Simulation summary

Within PBEsol, BaGa4O7 in Pmn2_1 is found to have a volume of the unit cell (Z = 2) of 341.1 Å³.

Within PBEsol, InAl4Sb5 in Cm is found to have a cell volume V (20 atoms) of 601.6 Å³.

Within r2SCAN+rVV10, MgSc6S8 in Fm-3m is found to have a unit cell volume of 1111 Å³ and a number of atoms in the cell of 60.

YCu2SiGe in I4mm was studied in SevenNet-l3i5 (machine-learned potential), where its volume of the unit cell equals 164.1 Å³ and its number of formula units Z equals 2.

Within PBEsol, beta-lithium aluminide is found to have a unit cell volume (16 atoms) of 254.9 Å³ and a volume per atom of 15.93 Å³.

Within EAM (force field), Fe7Pd9 in I4/mmm (remark: not the ground state; doubtful: it relaxed to a cell whose proportions differ from the given one's by over 8%) is found to have a cell volume V (Z = 2) of 432.5 Å³.

Within SevenNet-l3i5 (machine-learned potential), Hf2CN in C2/m is found to have a volume of the unit cell (Z = 6) of 292.1 Å³ and a volume per atom of 12.17 Å³.

Within PET-MAD-S 1.6 (machine-learned potential), monoclinic ZrO2 in P21/c is found to have a volume of the conventional unit cell of 141.7 Å³, a number of formula units Z of 4 and a volume per atom of 11.81 Å³.

Within r2SCAN, BaPd2Al in Pmmn is found to have a conventional cell volume (8 atoms) of 191.2 Å³.

Bi3SbTe6 in Cm was studied in PBE+D3(BJ), where its unit cell volume (20 atoms) equals 658.5 Å³.

Within MACE-MPA-0 (machine-learned potential), PtCo4 in I4/m is found to have a unit cell volume (Z = 2) of 120.3 Å³.

1T-molybdenum ditelluride was studied in rev-vdW-DF2, where its unit-cell volume equals 77.09 Å³ and its number of atoms in the cell equals 3.